Calculated properties

Compound, Symmetry, Functional, Remark, Energy of mixing from PbO and BaO in the Pbcm structure [meV/atom]
orthorhombic BaO₂Pb, Pmc2₁, r²SCAN+D3(BJ), doubtful: the cell and its end members may not have kept one structure, -45.12